{"formula": "Ga1 Se1 Te1 Tl1", "sg": "P3m1", "xc": "PBE+D3(BJ)", "unit-cell volume (8 atoms) [Å³]": 241.2}
{"formula": "Na3Ag2AuF6", "sg": "C2/m", "xc": "r2SCAN meta-GGA", "unit-cell volume (Z = 2) [Å³]": 358.0}
{"formula": "Ba2 Cd1 Pt2 Zn1", "sg": "C2/m", "xc": "PET-MAD-S 1.6 (machine-learned potential)", "unit-cell volume [Å³]": 653.3, "number of atoms in the cell": 24}
{"formula": "Ag2 Rh1", "sg": "I4/mmm", "xc": "r2SCAN+rVV10", "unit-cell volume (6 atoms) [Å³]": 94.67}
{"formula": "Ca2 Mo1 O6 Ta1", "sg": "C2/m", "xc": "r2SCAN+U", "unit-cell volume [Å³]": 248.0, "number of atoms in the cell": 20}
{"formula": "Lu1 Mg3 N3 O3 Sc2", "sg": "C2/m", "xc": "SevenNet-0 (machine-learned potential)", "unit-cell volume [Å³]": 271.7, "number of formula units Z": 2}
{"formula": "rock-salt gallium monoarsenide", "sg": "Fm-3m", "xc": "DFT (PBEsol)", "unit-cell volume [Å³]": 149.4, "number of formula units Z": 4}
{"formula": "Ge1 Mg23 S32 Zn8", "sg": "P-42m", "xc": "r2SCANh", "unit-cell volume (Z = 1) [Å³]": 1408, "volume per atom [Å³]": 22.00}
{"formula": "cadmium germanium diphosphide chalcopyrite", "xc": "r2SCAN+D3", "unit-cell volume [Å³]": 353.9, "number of atoms in the cell": 16, "volume per atom [Å³]": 22.12}
{"formula": "K1 Li1 Nb2 S6", "sg": "R32", "xc": "MACE-MPA-0 (machine-learned potential)", "unit-cell volume (hexagonal axes, 30 atoms) [Å³]": 646.8}
{"formula": "Cs1 Na1 Se3 Ti1", "sg": "Cmcm", "xc": "r2SCAN+rVV10", "unit-cell volume [Å³]": 715.0, "number of formula units Z": 4}
{"formula": "C2 Hf1 W1", "sg": "R-3m", "xc": "DFT-LDA", "unit-cell volume (hexagonal axes) [Å³]": 130.6, "number of atoms in the cell": 12}